DFT results

Ca₂O(SO₄) (space group C2/m, monoclinic) by DFT (r2SCAN) (remark: has imaginary modes) → softest phonon mode frequency (negative if unstable) -41 cm⁻¹, phonon cutoff frequency 1238 cm⁻¹, maximum ω_LO(Γ) 1238 cm⁻¹
RbAl(SeO₄)₂ (space group P3̄m1, trigonal) by DFT (r2SCAN) (remark: has imaginary modes) → softest phonon mode frequency (negative if unstable) -150 cm⁻¹, phonon cutoff frequency 1061 cm⁻¹, maximum ω_LO(Γ) 1038 cm⁻¹
Ag₂IrF₈ (space group C2/m, monoclinic) by r2SCAN+rVV10 (remark: has imaginary modes) → softest phonon mode frequency (negative if unstable) -65 cm⁻¹
LaScRuO₆ (space group P312, trigonal) by DFT (r2SCAN) (remark: has imaginary modes) → softest phonon mode frequency (negative if unstable) -16 cm⁻¹
Ca₂Bi₂O₅ (space group P2₁/c, monoclinic) by DFT (r2SCAN) (remark: has imaginary modes) → softest phonon mode frequency (negative if unstable) -60 cm⁻¹, phonon cutoff frequency 649 cm⁻¹, maximum ω_LO(Γ) 649 cm⁻¹
Ca₃Mn₂O₆ (space group I4/mmm, tetragonal) by r2SCAN+U (remark: has imaginary modes) → softest phonon mode frequency (negative if unstable) -67 cm⁻¹, phonon cutoff frequency 826 cm⁻¹, maximum ω_LO(Γ) 788 cm⁻¹